Compound  Space group  System  Method  Remark  Result
triclinic PbB2ZrSO5  P1  -  r²SCAN  -  avg. NN distance (S) 1.859 angstrom
rhombohedral In5N4P  R3m  -  HSE06  -  computed band gap 0.0 eV
tetragonal In3NSb2  I-4m2  (100)-oriented surface, 8.4 Å film  HSE06  doubtful: it includes the strain energy of another functional's geometry  surface energy per unit area 0.3 J/m^2
SrLa2SnC  P4/mmm  -  r²SCAN  -  L* value 70; CIELAB a* 1; b* value -6; C* 6